Simulation summary

compound  space group  theory  result
Th2Cu  I4/mcm  PBEsol  cell volume V 292.5 Å³; number of formula units Z 4
Ca2HfSnO6  P4/mmm  SevenNet-0+D3(BJ) (machine-learned potential)  volume of the conventional unit cell 134.1 Å³; number of atoms in the cell 10
LiGeBO4  I-4  r²SCAN  unit cell volume (Z = 2) 140.0 Å³
ZrSe2  P42/nmc  PBEsol  unit-cell volume 139.7 Å³; number of formula units Z 2
cubic HgF2  -  r2SCAN+D4  unit cell volume (12 atoms) 169.6 Å³
PdAl2  Fm-3m  PET-OMat-S (machine-learned potential)  volume of the unit cell 209.8 Å³; number of formula units Z 4
CeSi  Pnma  CHGNet 0.3.0 (machine-learned potential)  unit-cell volume (Z = 4) 183.5 Å³; volume per atom 22.93 Å³
Cu2GaAl2  Pmmn  r²SCAN  volume of the unit cell (10 atoms) 145.8 Å³
Zr2WAu  Fm-3m  MS-B86bl  unit cell volume 303.0 Å³; number of formula units Z 4; volume per atom 18.94 Å³
Mg7ZnCo8N8  P-4m2  r²SCAN  conventional cell volume 292.8 Å³; number of formula units Z 1
LiGaSe2  I-42d  r2SCAN+rVV10  unit cell volume (Z = 4) 367.5 Å³
CsBi(SO4)2  R-3  r2SCAN+rVV10  conventional cell volume (hexagonal axes) 582.1 Å³; number of formula units Z 3
HfSn2S2Te3Se  Cm  rev-vdW-DF2  cell volume (18 atoms) 515.8 Å³; volume per atom 28.66 Å³
Ga5AlN3Sb3  Cm  MACE-MPA-0 (machine-learned potential)  cell volume 456.3 Å³; number of atoms in the cell 24; volume per atom 19.01 Å³
greenockite (CdS)  -  PET-OMat-S (machine-learned potential)  cell volume V 104.7 Å³; number of atoms in the cell 4
Rb4In2S5  P-1  r2SCAN+rVV10  cell volume V (22 atoms) 684.9 Å³
HfSiC2  R3m  PBE  unit cell volume (hexagonal axes) 160.3 Å³; number of formula units Z 3; volume per atom 13.35 Å³
Sc4Se3SCl4  P3m1  r2SCAN+D4  volume of the unit cell 296.9 Å³; number of formula units Z 1; volume per atom 24.74 Å³
Ag2GeTe3  Imm2  r²SCAN  unit-cell volume 376.7 Å³; number of atoms in the cell 12
Ca3In  Fm-3m  r²SCAN  volume of the conventional unit cell (16 atoms) 521.6 Å³; volume per atom 32.60 Å³
Ni3P2  Cmcm  r²SCAN  cell volume (Z = 4) 247.8 Å³; volume per atom 12.39 Å³
InO(OH)  P213  r²SCAN  cell volume (Z = 4) 152.5 Å³
C14 Laves phase Na2Ba  P63/mmc  r²SCAN  unit cell volume 565.3 Å³; number of formula units Z 4
In3P2As  Immm  r²SCAN  cell volume V 258.0 Å³; number of atoms in the cell 12